Compound & Symmetry & Functional & CIE L* & CIELAB a* & b* (CIELAB color) & CIELAB chroma \\
\hline
B1 Pt2 & Pnnm, no. 58 & DFT (r2SCAN) & 73 & 1 & 0.00 & 1 \\
Ag7 Ba2 Ga2 & C2/m, no. 12 & DFT (r2SCAN) & 85 & -2 & 4 & 5 \\